Task: estimate the DFT-PBE result for In<sub>4</sub>NAs<sub>3</sub> in Cmmm.
Answer: unit-cell volume 337.7 Å³, number of atoms in the cell 16 and volume per atom 21.10 Å³

Task: estimate the SOGGA result for Sc3GaN in P63/mmc.
Answer: conventional cell volume 167.0 Å³ and number of atoms in the cell 10

Task: estimate the SevenNet-0 (machine-learned potential) result for Hf<sub>2</sub>AgCuK<sub>2</sub>Te<sub>6</sub> in Amm2.
Answer: unit cell volume 738.5 Å³ and number of formula units Z 2

Task: estimate the DFT-PBEsol result for VWAgPt in Pmmm.
Answer: cell volume V 59.20 Å³ and number of formula units Z 1

Q: What does PET-OMat-S+D3(BJ) (machine-learned potential) give for GaScCl6 in R3?
A: The conventional cell volume (hexagonal axes) is 589.1 Å³ and the number of atoms in the cell is 24.

Task: estimate the r2SCAN+rVV10 result for GaNbSbO5 in C2.
Answer: volume of the conventional unit cell (160 atoms) 1974 Å³

Q: What does DFT-PBEsol give for Al<sub>10</sub>CuTa in R-3?
A: The conventional cell volume (hexagonal axes, Z = 3) is 565.9 Å³.

Task: estimate the PET-OMat-S (machine-learned potential) result for CdBaNaSb in P4/nmm.
Answer: cell volume V (8 atoms) 271.3 Å³ and volume per atom 33.91 Å³

Task: estimate the DFT-r2SCAN result for SnZr<sub>3</sub> in Pm-3m.
Answer: cell volume V (4 atoms) 89.21 Å³

Q: What does PET-MAD-S 1.6 (machine-learned potential) give for SnNaClBr<sub>2</sub> in P4/mmm?
A: The volume of the conventional unit cell is 183.2 Å³ and the number of formula units Z is 1.

Q: What does rSCAN give for rock-salt MgS?
A: The unit cell volume is 140.5 Å³ and the number of atoms in the cell is 8.

Task: estimate the DFT (LDA) result for AlScN<sub>2</sub> in R-3m.
Answer: unit cell volume (hexagonal axes) 113.9 Å³, number of atoms in the cell 12 and volume per atom 9.488 Å³

Q: What does DFT-HSE06 give for L12 Ni3Ge in Pm-3m?
A: The unit cell volume is 43.95 Å³ and the number of formula units Z is 1.

Task: estimate the DFT (LDA) result for LiPbI3 in Pm-3m.
Answer: volume of the conventional unit cell 234.7 Å³ and number of formula units Z 1

Task: estimate the SevenNet-0 (machine-learned potential) result for Ni<sub>2</sub>Co<sub>3</sub>Mn<sub>3</sub> in P4mm (remark: doubtful: it relaxed to a cell whose proportions differ from the given one's by over 8%).
Answer: cell volume 86.98 Å³ and number of atoms in the cell 8

Task: estimate the PET-OMAD-S (machine-learned potential) result for wurtzite LiBr.
Answer: cell volume (4 atoms) 97.95 Å³